| Crystal | Symmetry | System | Functional | Remark | Electronic heat capacity coefficient γ [mJ/(mol K²)] |
|---|---|---|---|---|---|
| HgHfTiAg | Cmm2 | - | PBEsol+DMFT | - | 4.300 |
| NiB | Cmcm | under uniaxial strain of -4.5% in the [010] direction | PBEsol+DMFT | - | 1.480 |
| Ti$_{2}$WAl(110) slab | P4/mmm | 4.6-Å-thick slab | PBEsol+DMFT | - | 13.192 |
| Co$_{2}$PtNi$_{4}$ | Imm2 | - | PBEsol+DMFT | - | 134.68 |
| MnP-type FeAs | Pnma | (001) surface, 8.9 Å film | PBEsol+DMFT | not the ground state | 24.90 |
| WRu$_{3}$Ga$_{2}$ | P4/mmm | - | PBEsol+DMFT | - | 10.374 |
| Sn$_{2}$VSe$_{5}$S | Cm | - | PBEsol+DMFT | - | 32.760 |
| TaRhPt | Imm2 | - | PBEsol+DMFT | - | 4.722 |
| GeV$_{3}$C$_{3}$Sn | Amm2 | - | PBEsol+DMFT | - | 15.144 |
| MoCo$_{2}$Ni | I-4m2 | - | PBEsol+DMFT | - | 20.732 |
| MgCuO2 | P4/mmm | - | PBEsol+DMFT | - | 5.020 |
| RuI3 | P63/mcm | +3% shear strain between [0001] and [1-100] | PBEsol+DMFT | - | 14.716 |
| LaRhP | I4$_{1}$md | under uniaxial strain of -2.4% in the [110] direction | PBEsol+DMFT | - | 3.759 |
| Ir3Co | I4/mmm | - | PBEsol+DMFT | - | 17.260 |
| WVSiGe3 | Amm2 | - | PBEsol+DMFT | - | 5.988 |
| MgYFe$_{4}$ | F-43m | - | PBEsol+DMFT | - | 177.72 |